DFT results

At the GGA-PBEsol level, Zn3As2O6 (space group #55) shows a magnetic moment of 0.00 μB/formula unit.
At the optB88-vdW level, L10-ordered FePt (remark: not the ground state) shows a magnetic moment per formula unit of 0.00 μB.
According to r²SCAN, YCo4Ga (space group Cmmm) has a magnetic moment per formula unit of 0.00 μB.
According to r2SCAN+rVV10, WMg2Se5 (space group #29) has a magnetic moment per formula unit of 0.00 μB.
At the r2SCAN+rVV10 level, PtPbCl6 (space group #148) shows a net magnetic moment per formula unit of 0.00 μB.
According to r²SCAN, TlMoF6 (space group #148) (remark: doubtful: it relaxed to a cell whose proportions differ from the given one's by over 8%; another spin order may be lower) has a magnetic moment of 1.00 μB per formula unit.
At the rev-vdW-DF2 level, AsF5 (space group #194) shows a net moment of 0.00 μB per formula unit.
At the r²SCAN level, Mg3Ru5RhSn3 (space group I-4m2) (remark: the magnetic order is undecided) shows a net moment of 0.77 μB per formula unit.
At the r2SCAN+rVV10 level, Ba2MgTeS2 (space group Pnma) shows a total magnetic moment of 0.00 μB/formula unit.
According to GGA-PBEsol, Heusler GaMnCo2 (space group #225) has a net moment per formula unit of 4.08 μB.
According to r2SCAN+rVV10, TcClF3 (space group #2) has a magnetic moment of 0.00 μB/formula unit.
According to r2SCANh, B2 IrLu (space group #221) has a magnetic moment of 0.11 μB per formula unit.
According to r²SCAN, GaIr2Mn7 (space group #141) has a magnetic moment of 0.00 μB/formula unit.
According to r²SCAN, In4PtIrLi (space group #123) has a magnetic moment of 0.00 μB/formula unit.
According to r2SCAN+rVV10, SiP2 (space group #3) has a net moment of 0.00 μB/formula unit.
According to r²SCAN, Be4Si2BPN8 (space group #1) has a net moment of 0.00 μB/formula unit.